Calculated properties

[MACE-MPA-0 (machine-learned potential)] ZrMoN2 (space group P-3m1): unit cell volume = 45.61 Å³, number of formula units Z = 1
[r²SCAN] La2WO6 (space group P2_12_12_1): conventional cell volume = 535.3 Å³, number of atoms in the cell = 36, volume per atom = 14.87 Å³
[optB88-vdW] Ba2PbSrO4 (space group Cmmm): volume of the conventional unit cell = 313.6 Å³, number of formula units Z = 2
[DFT-LDA] NiCuAl (space group Imma): volume of the conventional unit cell (12 atoms) = 142.5 Å³, volume per atom = 11.88 Å³
[PET-OMAD-S (machine-learned potential)] Rb2PdSSe (space group Imm2): unit cell volume (10 atoms) = 271.2 Å³
[DFT-LDA] SrAg2S2 (space group P-3m1): unit cell volume (5 atoms) = 102.3 Å³, volume per atom = 20.45 Å³
[B1WC] CdCrF6 (space group R-3): unit-cell volume (hexagonal axes) = 337.5 Å³, number of formula units Z = 3
[EAM (force field)] Fe3Ni4Pd (space group Cmmm): volume of the conventional unit cell = 188.0 Å³, number of atoms in the cell = 16, volume per atom = 11.75 Å³
[r²SCAN+U] knebelite (MnFeSiO4): unit cell volume = 318.4 Å³, number of atoms in the cell = 28, volume per atom = 11.37 Å³
[r²SCAN] LaHfCo6B4 (space group Pmmm): unit cell volume (12 atoms) = 129.0 Å³
[GGA-PBEsol] Cr2O3 (space group R-3c): cell volume V (hexagonal axes, 30 atoms) = 278.7 Å³
[r²SCAN+rVV10] AsSe2 (space group C2): unit cell volume (12 atoms) = 320.5 Å³
[r²SCAN] TaMo3Rh2Co2 (space group Fmm2): unit cell volume (32 atoms) = 445.2 Å³
[PET-MAD-S 1.6 (machine-learned potential)] PbCdSTe (space group R3m): cell volume V (hexagonal axes, 24 atoms) = 835.5 Å³
[HSE] Pb2CdSe2Te (space group P-3m1): unit-cell volume (6 atoms) = 172.1 Å³, volume per atom = 28.69 Å³
[r²SCAN] Y4ZrTa3As4 (space group C2/m): cell volume V (Z = 2) = 500.5 Å³
[Hartree-Fock] Ca2Ti2SnO8 (space group C2/m): volume of the unit cell = 338.9 Å³, number of atoms in the cell = 26
[GGA-PBEsol] PdSiP2 (space group Ima2): conventional cell volume = 575.1 Å³, number of formula units Z = 8
[PET-OMat-S (machine-learned potential)] KNa2Sb (space group Fm-3m): unit cell volume (Z = 4) = 476.4 Å³
[r²SCAN+U] Sr2ScCrO6 (space group C2/m): volume of the unit cell = 241.2 Å³, number of atoms in the cell = 20, volume per atom = 12.06 Å³
[r²SCAN] InGaNAs (space group R3m): volume of the conventional unit cell (hexagonal axes, 12 atoms) = 229.0 Å³
[r²SCAN+rVV10] ordered In0.5Al0.5F2 (space group C2/m): conventional cell volume (24 atoms) = 358.8 Å³
[r²SCAN] Cu3TeS2 (space group C2/m): unit-cell volume (Z = 4) = 458.9 Å³
[PET-OMat-S (machine-learned potential)] SbAsP6 (space group R3): volume of the conventional unit cell (hexagonal axes, 24 atoms) = 523.3 Å³
[rigid-ion Morse (force field)] MgZnAl4O8 (space group F-43m): volume of the conventional unit cell = 524.0 Å³, number of atoms in the cell = 56, volume per atom = 9.357 Å³
[r²SCAN+rVV10] Rb2K5O2I3 (space group I4/mmm): volume of the unit cell = 790.8 Å³, number of formula units Z = 2
[GGA-PBEsol] Al5BP6 (space group C2/m): volume of the conventional unit cell (Z = 2) = 373.1 Å³
[MS-B86bl] tetragonal strontium titanium oxide: volume of the conventional unit cell (Z = 4) = 245.4 Å³, volume per atom = 12.27 Å³
[PBE+U] MnVO3 (space group Cmcm): unit cell volume = 307.6 Å³, number of atoms in the cell = 20
[optB88-vdW] BiPS (space group P1) (remark: doubtful: the cells may differ in a second way, such as a distortion that only some of them made, so their differences needn't come from the stated change): unit cell volume = 161.8 Å³, number of formula units Z = 2
[vdW-DF2] Cd2MgS2Te (space group Imm2): cell volume V (12 atoms) = 361.1 Å³
[GGA-PBEsol] PtPd2 (space group P-3m1): volume of the conventional unit cell (Z = 1) = 44.07 Å³